r2SCAN gives NbAu (Cmme) a bulk modulus of 166 GPa.